First-principles data

crystal & symmetry & method & average volume per atom [Å³/atom] \\
\hline
CoPd4In5 & P4/mmm & DFT (PBEsol) & 16.6 \\
monoclinic NiC2N2SeS & Cm & DFT-LDA & 15.3 \\
monoclinic Ge3Pb3C2 & Cm & PET-OMat-S (machine-learned potential) & 22.2 \\
orthorhombic Y3SbS2 & Immm & HSE06 hybrid DFT & 23.8 \\